Task: estimate the DFT (PBEsol) result for Mg2Ga2O5 in R3m.
Answer: cell volume (hexagonal axes) 295.8 Å³ and number of formula units Z 3

Q: What does SevenNet-l3i5 (machine-learned potential) give for Hf2V3N5 in P-6m2?
A: The cell volume (10 atoms) is 101.0 Å³ and the volume per atom is 10.10 Å³.

Q: What does DFT (r2SCAN) give for Li5Ca3MnN6 in Pnma, #62?
A: The conventional cell volume is 689.4 Å³, the number of formula units Z is 4 and the volume per atom is 11.49 Å³.

Q: What does DFT (LDA) give for CuInTe2 in I-42d?
A: The cell volume is 454.4 Å³ and the number of formula units Z is 4.

Task: estimate the DFT (r2SCAN) result for Ru3AuAl4 in Pmmm, #47.
Answer: unit-cell volume (Z = 1) 109.9 Å³ and volume per atom 13.74 Å³

Task: estimate the DFT (r2SCAN) result for Ca2Ni17 in R-3m, #166.
Answer: cell volume V (hexagonal axes) 704.5 Å³, number of atoms in the cell 57 and volume per atom 12.36 Å³

Q: What does PET-OMat-S (machine-learned potential) give for MoCrSe6 in Fm-3m?
A: The unit cell volume (32 atoms) is 921.7 Å³.

Q: What does MACE-MPA-0 (machine-learned potential) give for MgZn3O4 in P3m1, #156?
A: The cell volume V is 98.79 Å³, the number of formula units Z is 1 and the volume per atom is 12.35 Å³.

Q: What does PET-OMat-S (machine-learned potential) give for Ti3Pt4 in I4/mmm, #139?
A: The cell volume V is 225.6 Å³ and the number of atoms in the cell is 14.

Q: What does r2SCAN+rVV10 give for Co4Ta5Te6 in P-3m1, #164?
A: The volume of the unit cell is 343.4 Å³ and the number of formula units Z is 1.

Task: estimate the r2SCAN+rVV10 result for Cs2CaSnCl6 in Fm-3m, #225.
Answer: cell volume V 1302 Å³ and number of atoms in the cell 40

Q: What does DFT (r2SCAN) give for Hf2CuSi in P2_1/m, #11?
A: The conventional cell volume (Z = 2) is 137.4 Å³ and the volume per atom is 17.18 Å³.